DFT results

At the PBEsol+SOC level, Ca4P2IBr (P2/m) shows a unit-cell volume of 219.5 Å³ and a number of formula units Z of 1.

According to r²SCAN+U, Ac2CoMoO6 (P-1) has a unit-cell volume of 133.6 Å³, a number of atoms in the cell of 10 and a volume per atom of 13.36 Å³.

According to MACE-MPA-0 (machine-learned potential), zinc-blende AlAs has a volume of the conventional unit cell of 187.0 Å³ and a number of atoms in the cell of 8.

According to GGA-PBEsol, wurtzite CdTe (P63mc) has a unit-cell volume of 137.5 Å³ and a number of formula units Z of 2.

According to GGA-PBE, In2AlPSb2 (C2/m) has a unit cell volume (Z = 4) of 641.5 Å³ and a volume per atom of 26.73 Å³.

At the GGA-PBEsol level, Hf8Zn (I4/mmm) shows a cell volume V (18 atoms) of 370.4 Å³.

According to r²SCAN, SmBO3 (C2/c) has a cell volume V of 762.0 Å³, a number of atoms in the cell of 60 and a volume per atom of 12.70 Å³.

At the PET-OMAD-S (machine-learned potential) level, In2Ga3As4Sb (I-4m2) shows a unit cell volume (20 atoms) of 519.4 Å³.

According to r²SCAN+U, α-Bi2O3 has a cell volume V of 334.0 Å³ and a number of formula units Z of 4.

According to DFT-LDA, Pb7Se6Te (C2/m) has a unit cell volume (28 atoms) of 776.6 Å³.

At the r²SCAN level, NaSrLaBr6 (P3) shows a unit cell volume (Z = 1) of 264.7 Å³ and a volume per atom of 29.41 Å³.

At the MACE-MPA-0+D3(BJ) (machine-learned potential) level, LiI (Fm-3m) shows a volume of the unit cell (Z = 4) of 204.3 Å³.

At the r²SCAN level, TmTe (Fm-3m) shows a cell volume (8 atoms) of 222.0 Å³ and a volume per atom of 27.75 Å³.

At the r²SCAN+U level, Cs2NiI4 (I4/mmm) shows a unit-cell volume of 611.0 Å³ and a number of atoms in the cell of 14.

According to r²SCAN+rVV10, cubic perovskite CsMgCl3 (Pm-3m) has a unit cell volume of 127.7 Å³ and a number of atoms in the cell of 5.

At the r²SCAN level, InCuOS (R-3m) shows a unit cell volume (hexagonal axes) of 350.4 Å³ and a number of atoms in the cell of 24.